Calculated properties

Crystal & Symmetry & System & Method & Remark & Result \\
\hline
Cu5O5N & #2 & - & r2SCAN+U+rVV10 & - & formation energy -0.64 eV/atom \\
Ca(110) [Fm-3m] on a ZnSe(110) [F-43m] substrate & - & - & r2SCAN+rVV10 & - & shortest distance across 2.84 Å; interface dipole -1.39 eV \\
K3YOs2O9 & #164 & - & r2SCAN & - & mean Bader basin volume (K) 16.1 Å³; mean Bader basin volume (Y) 12.0 Å³; mean Bader basin volume (Os) 10.0 Å³; mean Bader basin volume (O) 12.8 Å³ \\
Y3Zn2Al & #123 & - & r2SCAN & - & colour CIELAB (L*) 78; colour CIELAB (a*) 1; colour CIELAB (b*) 1; colour CIELAB (C*) 2 \\
TiAl3/Ge(110) Schottky junction & - & - & r2SCAN & - & interface energy 0.92 J/m² \\
La2Pt4Ga3P & #115 & - & r2SCAN & - & electrons per atom (filled shells, La 5d) 2.1; band centre from the Fermi level (filled shells, La 5d) -2.99 eV; electrons per atom (filled shells, La 4f) 0.2; band centre from the Fermi level (filled shells, La 4f) -2.21 eV; electrons per atom (filled shells, Pt 5d) 8.9; band centre from the Fermi level (filled shells, Pt 5d) -3.81 eV \\
BaPtS3 & #194 & - & r2SCAN + SOC & - & r2SCAN gap with the coupling 0.97 eV \\
Sr2Pt4GaAs3 & #115 & - & r2SCAN & - & width of hyperbolic range 0.00 eV; mean interband ε2 from 800 to 2500 nm 30 \\
BeSiP2 & I-42d & interstitial Si, in the growth that favours it most & r2SCAN with HSE06 band edges & further charges may be stable & formation energy with Fermi level at valence band top (charge +2) 2.45 eV; formation energy with Fermi level at valence band top (charge +1) 3.95 eV; formation energy with Fermi level at valence band top (charge 0) 4.98 eV; formation energy with Fermi level at valence band top (charge -1) 6.82 eV; formation energy with Fermi level at valence band top (charge -2) 8.49 eV \\
La2Rh4BiSb3 & #115 & - & r2SCAN & - & field gradient Vzz (La) 3.61 ×10²¹ V/m²; field gradient's asymmetry (La) 0.20; quadrupole coupling size (La) 18.0 MHz; highest NQR line (La) 3.84 MHz; field gradient Vzz (Bi) -39.3 ×10²¹ V/m²; field gradient's asymmetry (Bi) 0.00 \\
Ca2Mg12In7 & #147 & - & r2SCAN & - & volume 24.0 Å³/atom \\
MgHgSeS & #160 & - & r2SCAN+rVV10 & - & volume 25.7 Å³/atom \\
La5As2O10Br & #12 & - & r2SCAN & - & hole mass (at 16° from [10−1]) 4.9 m_e; hole mass (at 4° from [101]) 10 m_e; hole mass (along b) 12 m_e \\
PtPd5 & C2/m & (010) surface, 8.2 Å film & optB86b-vdW & - & work function 5.12 eV \\
TlCaUCl6 & #163 & - & HSE06 & - & theoretical band gap 3.12 eV \\
Ba2NiWO6 & Fm-3m & - & r2SCAN+U & - & density 7.70 g/cm³; energy above competing phases -31 meV/atom \\
antiperovskite Fe3SnN & - & - & r2SCAN & - & shear modulus 80.3 GPa; Young's modulus 203 GPa; Poisson ratio 0.27; density 8.32 g/cm³; hydrostatic bulk modulus 144 GPa; universal anisotropy index 0.31 \\
a-W25O75 & - & interstitial titanium atom (Ti_i), mean over sites & HSE06 & this method failed its lab check; a learned potential made the glass; only 1 of 6 sites gave a value & effective correlation energy U (charge +3) 0.36 eV \\
ScZr5Be2B10 & #10 & - & r2SCAN & - & shear modulus 209 GPa; Young's modulus 472 GPa \\
Sc3TiN4 & Cmmm & - & r2SCAN & - & elastic constant (C11) 477 GPa; elastic constant (C12) 116 GPa; elastic constant (C13) 107 GPa; elastic constant (C22) 478 GPa; elastic constant (C23) 115 GPa; elastic constant (C33) 473 GPa \\
Sr2SiSe2S2 & #11 & at 300 K & r2SCAN+rVV10 & - & lattice thermal conductivity (a) 0.81 W/(m K); lattice thermal conductivity (b) 1.0 W/(m K); lattice thermal conductivity (c) 0.92 W/(m K) \\
Cr2RhC & #160 & - & r2SCAN & - & interband ε2 (3 eV) 16; interband ε2 (5 eV) 9.0 \\
NiVO3 & #2 & at 300 K & r2SCAN+U & - & median free path (heat carriers) 50 nm; median speed (heat carriers) 3.9 km/s; median lifetime (heat carriers) 11 ps \\
shandite-type Rh3In2S2 & - & - & r2SCAN & - & mean Bader basin volume (Rh) 16.9 Å³; mean Bader basin volume (In) 17.6 Å³; mean Bader basin volume (S) 19.4 Å³ \\
KInTe2 & #140 & on the lattice of TlInTe2 & PBEsol & - & mean distance to the nearest neighbour 2.998 Å; mean distance from the K site to its 10 nearest neighbours 3.558 Å \\
C12H24MnN10O10 & #2 & - & r2SCAN+rVV10 & - & elastic constant (C44) 13.9 GPa; elastic constant (C55) 8.2 GPa; elastic constant (C66) 16.9 GPa; elastic constant (C14) -1.2 GPa; elastic constant (C15) 1.1 GPa; elastic constant (C16) -4.3 GPa \\
RbSr2F6 & #69 & - & r2SCAN & - & spin polarisation of current -100 % \\
Hf3VN & #12 & - & mBEEF & doubtful: it includes the strain energy of another functional's geometry & formation energy -0.64 eV/atom \\
SrTa4O11 & P6322 & - & r2SCAN & - & mean linear thermal expansion at 300 K 4.8 ppm/K; mean linear thermal expansion from 300 to 1000 K 5.9 ppm/K; fully quasi harmonic thermal expansion at 300 K 5.0 ppm/K; mean Gruneisen parameter at 300 K 1.11; thermal pressure at 300 K 2.6 MPa/K; zero point swelling 0.54 % of volume \\
ZnCN2 & #122 & conduction electrons & HSE06 + SOC & - & highest power factor over relaxation time (300 K) 3.7 ×10¹⁰ W/(m K² s); highest power factor over relaxation time (600 K) 10 ×10¹⁰ W/(m K² s); highest power factor over relaxation time (900 K) 19 ×10¹⁰ W/(m K² s) \\
AgC2N3 & #152 & - & r2SCAN+rVV10 & - & mean electron effective mass 0.62 m_e \\
BaLa3Cu4O12 & #204 & - & r2SCAN & - & bulk modulus 166 GPa \\